Formula  Symmetry  Case  Theory  Remark  Result
CrCa₆SO₇  F4̄3m, cubic  -  PBEsol  -  spin polarization around the Fermi energy 100 %; modulus of rigidity (Hill average) 58.30 GPa; Young's modulus (Voigt–Reuss–Hill average) 146.5 GPa; c11 194.0 GPa; c12 53.29 GPa; c44 51.40 GPa
Pd₁₂V₂NbTi  I4/mmm, tetragonal  -  PBEsol  doubtful: the average over energy may be far from the value at the Fermi level itself, and can even change the other way  spin polarization around the Fermi energy 70.61 %
SnAlV₆  Pm3̄, cubic  -  r²SCAN  -  spin polarization around the Fermi energy -41.23 %; largest single-site spin moment (m_max) 0.323 Bohr magnetons; Poisson's ratio from the Hill-averaged bulk and shear moduli 0.356; speed of sound (longitudinal, polycrystalline) 6.077 km/s; shear sound speed (polycrystalline) 2.872 km/s; θ_D from elastic constants 396.0 K
InOsO₄  P2₁/c, monoclinic  -  r²SCAN  -  spin polarization around the Fermi energy -1.19 %; largest single-site spin moment (m_max) 1.282 Bohr magnetons
Ni₃SrO₄  P4/mmm, tetragonal  -  MS1  doubtful  spin polarization around the Fermi energy -65.54 %
layered perovskite Sr2RuO4  I4/mmm  Rh substituting for Ru, 1 in 5  r²SCAN  -  spin polarization around the Fermi energy -62.70 %
FePt2Ni  I-4m2  (100) surface, 5.6 Å film  HISS  doubtful  spin polarization around the Fermi energy -6.71 %
ZnCo₃  P6̄m2, hexagonal  (112̄0)-oriented surface, 7.5 Å film  LDA  doubtful  spin polarization around the Fermi energy -63.47 %